Computed values

With r2SCAN+rVV10, we obtain for (C6H8ON5)(NO3) (P-1) an enthalpy of formation of -0.30 eV/atom.

Calculations on AlAsS4 (I222) with r2SCAN+rVV10 and r2SCAN yield a second-order elastic constant C44 of 9.8 GPa, a second-order elastic constant C55 of 5.9 GPa and a second-order elastic constant C66 of 0.8 GPa.

Calculations on cobalt phosphosulphide (CoPS) (Pmn21) with PET-OMat-S (machine-learned potential) yield a lowest zone-centre optic mode frequency (negative when imaginary) of 189.9 cm^-1.

Calculations on AgErTe2 (P-421m) with r2SCAN+rVV10 yield a volume per atom of 28.6 Å3/atom.

With hybrid DFT (HSE06), we obtain for the (100) face of monoclinic scandium sesquioxide (outermost layer half a layer of O, subsurface ScO, from the bulk band edges) a CBM depth below vacuum of 2.58 eV.

With r2SCAN with HSE06 band edges, we obtain for Sn_Te in tellurium(IV) oxide (TeO2) (Fdd2) (remark: further charges may be stable) an unpaired-electron count n_unp at a net charge of 0 of 0.00, an unpaired-electron count n_unp at a net charge of -1 of 1 and an unpaired-electron count n_unp at a net charge of -2 of 0.00.

Calculations on C13H9BF2N2O (Cc) with r2SCAN+rVV10 yield a B-site V_zz of 0.30 ×10²¹ V/m², a boron electric field gradient (EFG) asymmetry parameter of 0.85, a magnitude of the B quadrupole coupling constant of 0.293 MHz, a highest ν_NQR(B) of 0.163 MHz, an O-site V_zz of 13.0 ×10²¹ V/m² and an oxygen electric field gradient (EFG) asymmetry parameter of 0.02.

With DFT (r2SCAN), we obtain for half-Heusler NiTbSb (remark: 4f levels left out) a linear pressure coefficient of E_g of 6.4 meV/GPa, a computed dE_g/d ln V of -0.63 eV, a computed change in the smallest direct energy gap per unit volumetric strain of -1.73 eV and a bulk modulus of 99.4 GPa.

With r2SCAN + spin-orbit coupling, we obtain for electrons in SrZnOSe (P63mc) a Seebeck coefficient at 600 K and a carrier concentration of 1e+18 cm⁻³ of -396 μV/K, a Seebeck coefficient at 600 K and a carrier concentration of 1e+19 cm⁻³ of -207 μV/K and a Seebeck coefficient at 600 K and a carrier concentration of 1e+20 cm⁻³ of -72 μV/K.

With r2SCAN+rVV10 shifted to the HSE06 gap, we obtain for NiRb4As2 (R-3m) a n(0) of 2.24, an electronic part of the relative permittivity (ε_el) of 5.04, a real refractive index (589 nm) of 2.59, a long-wavelength Δn of 0.615, a Δn at 589 nm of 2.296 and an energy at which direct absorption first reaches 1 per micrometre of 1.81 eV.

Calculations on BiTl3Cl6 (P42/m) with r2SCAN shifted to the HSE06 gap + spin-orbit coupling yield a n_⊥c (λ = 589 nm) of 2.36 and an index of refraction for c-polarized light (589 nm) of 2.32.

Calculations on Sn4Pd2Ir2La3 (Immm) with DFT (r2SCAN) yield a La 5d orbital occupancy per atom of 2.0, a centroid of the occupied La 5d PDOS (E_F = 0) of -2.30 eV, a La 4f orbital occupancy per atom of 0.2, a centroid of the occupied La 4f PDOS (E_F = 0) of -1.66 eV, an Ir 5d orbital occupancy per atom of 8.1 and a centroid of the occupied Ir 5d PDOS (E_F = 0) of -2.75 eV.

With r2SCAN+rVV10, we obtain for CuAg2I3 (Cmc21) a convex hull distance ΔE_hull of 25 meV/atom, a crystal binding energy relative to isolated atoms of 2.69 eV/atom, a crystal density of 5.76 g/cm3 and a formation enthalpy with spin-orbit coupling of -0.204 eV/atom.

Calculations on Nd_Ca in larnite (calcium orthosilicate) (4e site (0.02, 0.0, 0.3)) with r2SCAN with HSE06 band edges yield a full width at half maximum of the emission band at room temperature for hole capture at charge 0 of 0.76 eV.

Calculations on BaHg2Br6 (C2/c) with r2SCAN+rVV10 yield a computed VBM–CBM gap of 2.41 eV.

Calculations on Cu3(PO4)2·H2O (C2/c) with r2SCAN shifted to the HSE06 gap yield an energy at which direct absorption first reaches 1 per micrometre of 3.75 eV, a computed absorption edge offset above E_g of 0.02 eV, an energy at which direct absorption first reaches 10 per micrometre of 4.19 eV, an optical absorption coefficient for vertical transitions at a wavelength of 589 nm of 0.00 per μm and an ideal solar conversion efficiency of a 0.5 micron thick PV cell without phonon-assisted absorption of 0.4 %.

Calculations on AlTaB4 (P6/mmm) with rev-vdW-DF2 yield a density of states within about 0.2 eV of the Fermi energy of 0.130 states/eV per atom.

With r2SCAN and r2SCAN+rVV10, we obtain for Ag3PF8 (C222) an index of refraction for a-polarized light of 1.583, a refractive index for light polarized along the b axis of 1.574 and a refractive index n_c (E ∥ c) of 1.594.

Calculations on the Cd0.5625Hg0.4375S/Cd0.8125Hg0.1875S interface grown on InP(001) with HSE06 + spin-orbit coupling yield a conduction band discontinuity ΔE_c (positive if higher in Cd0.8125Hg0.1875S) of 0.293 eV, a valence band discontinuity ΔE_v (positive if higher in Cd0.5625Hg0.4375S) of 0.166 eV, a computed band gap of Cd0.5625Hg0.4375S of 1.27 eV and a computed band gap of Cd0.8125Hg0.1875S of 1.73 eV.

Calculations on Sr3AlSi3 (C2/m) with DFT (r2SCAN) yield a second-order elastic constant C11 of 65.1 GPa, a second-order elastic constant C12 of 26.6 GPa, a second-order elastic constant C13 of 19.6 GPa, a second-order elastic constant C22 of 85.4 GPa, a second-order elastic constant C23 of 21.4 GPa and a second-order elastic constant C33 of 119 GPa.

With DFT (r2SCAN), we obtain for Pr2O2Te (I4/mmm) (at 600 K) a median mean free path (MFP) of heat-conducting phonons of 6.1 nm, a median heat-carrier speed of 2.3 km/s and a thermal-conductivity-weighted median phonon lifetime of 3.5 ps.

Calculations on Mn3Ga2O8 (C2/m) with r2SCAN+U yield a ratio of bulk to shear moduli (K/G) of 1.89, a longitudinal sound velocity v_L of 6.40 km/s, a shear-wave speed c_s of 3.56 km/s, an average elastic wave velocity v_m of 3.97 km/s, a θ_D of 534 K and a minimum lattice thermal conductivity of 1.5 W/mK.

With r2SCAN50, we obtain for ordered In0.75Ga0.25As (Amm2) (under biaxial strain of +4.5% in the (001) plane) a volume per atom of 28.8 Å3/atom.

With DFT (r2SCAN), we obtain for In2GaAlSb4 (I-4) (remark: doubtful) an average high-frequency dielectric constant of 13.82 and a long-wavelength index of refraction (isotropic average) of 3.718.